tetragonal CuAuSn intermetallic in I4mm, tetragonal by optB88-vdW -> unit cell volume (6 atoms) 114.8 Å³
CuGe15Te8Se8 in P1 by r2SCAN meta-GGA -> cell volume V 836.5 Å³, number of formula units Z 1
monoclinic Cs2BaCd2S4 (cesium barium cadmium sulfide) in C2/m, monoclinic by PET-MAD-S 1.6 (machine-learned potential) -> cell volume 584.7 Å³, number of formula units Z 2
orthorhombic SrAgHg intermetallic in Pnma, orthorhombic by r2SCAN meta-GGA -> conventional cell volume 323.5 Å³, number of atoms in the cell 12